First-principles data

crystal; symmetry; method; result
Li2HfF6; P-31m; LDA; unit cell volume (Z = 1) 91.98 Å³
Mg3CdO4; Pm-3m; BLYP; unit cell volume (8 atoms) 91.17 Å³